Simulation summary

With PBEsol+DMFT, we obtain for LaRhBiO6 [P312] an electronic specific heat coefficient of 49.815 mJ/(mol K²).
With PBEsol+DMFT, we obtain for Co1 Sb2 [I4/mcm] an electronic specific heat coefficient of 8.916 mJ/(mol K²).
Calculations on monoclinic NiTi with PBEsol+DMFT yield an electronic specific heat coefficient of 3.680 mJ/(mol K²).
Calculations on Mn1 N3 Sr3 [P63/m] (+1% biaxial strain in the (0001) plane) with PBEsol+DMFT yield an electronic specific heat coefficient of 46.032 mJ/(mol K²).
Calculations on the marcasite-type NiSe2 (100) surface [Pnnm] (7.3 Å film) with PBEsol+DMFT yield an electronic specific heat coefficient of 9.384 mJ/(mol K²).
With PBEsol+DMFT, we obtain for ErFe2Si2 [I4/mmm] (+2% biaxial strain in the (001) plane) an electronic specific heat coefficient of 12.130 mJ/(mol K²).
With PBEsol+DMFT, we obtain for Ir1 Ni1 W2 [P4/mmm] an electronic specific heat coefficient of 5.808 mJ/(mol K²).
With PBEsol+DMFT, we obtain for the Mo2 Ta1 W1 (010) surface [Immm] (4.5 Å film) an electronic specific heat coefficient of 10.960 mJ/(mol K²).
Calculations on TiTaAl [P63/mmc] with PBEsol+DMFT yield an electronic specific heat coefficient of 2.679 mJ/(mol K²).
Calculations on C1 Ru3 Zr1 [R-3m] with PBEsol+DMFT yield an electronic specific heat coefficient of 4.510 mJ/(mol K²).
With PBEsol+DMFT, we obtain for Fe4 Ti1 Zr1 [F-43m] an electronic specific heat coefficient of 66.72 mJ/(mol K²).
Calculations on Ni2 Se1 Te1 Y7 [Imm2] (-1% uniaxial strain along [001]) with PBEsol+DMFT yield an electronic specific heat coefficient of 20.75 mJ/(mol K²).
With PBEsol+DMFT, we obtain for Ta2VFe [P4/mmm] an electronic specific heat coefficient of 8.020 mJ/(mol K²).
With PBEsol+DMFT, we obtain for Nb1 Ta4 W1 [C2/m] (-1.6% biaxial strain in the (010) plane) an electronic specific heat coefficient of 16.848 mJ/(mol K²).
Calculations on Co1 Cu3 [I4/mmm] with PBEsol+DMFT yield an electronic specific heat coefficient of 87.20 mJ/(mol K²).
With PBEsol+DMFT, we obtain for Mo1 S6 Sn1 V1 [P3m1] (at 1 GPa) an electronic specific heat coefficient of 25.605 mJ/(mol K²).
With PBEsol+DMFT, we obtain for Co2Ge [P4/nmm] an electronic specific heat coefficient of 26.556 mJ/(mol K²).
Calculations on Nb3 Te8 V1 [P-6m2] with PBEsol+DMFT yield an electronic specific heat coefficient of 50.58 mJ/(mol K²).
With PBEsol+DMFT, we obtain for B1 V1 [I41/amd] an electronic specific heat coefficient of 1.978 mJ/(mol K²).
Calculations on C1 Ti1 [Cmmm] with PBEsol+DMFT yield an electronic specific heat coefficient of 1.496 mJ/(mol K²). As measured, C1 Ti1 (B1 (NaCl type), Fm-3m) has a Sommerfeld coefficient of 0.51 mJ/(mol K²).
Calculations on Pt2Pd3Ni3 [Pmmm] with PBEsol+DMFT yield an electronic specific heat coefficient of 64.376 mJ/(mol K²).
Calculations on C4 Si1 Ta2 Ti1 [P3m1] with PBEsol+DMFT yield an electronic specific heat coefficient of 12.504 mJ/(mol K²).
With PBEsol+DMFT, we obtain for CoNi5 [P2/m] an electronic specific heat coefficient of 133.20 mJ/(mol K²).
With PBEsol+DMFT, we obtain for Ca1 Co2 Ge2 [I4/mmm] an electronic specific heat coefficient of 6.175 mJ/(mol K²).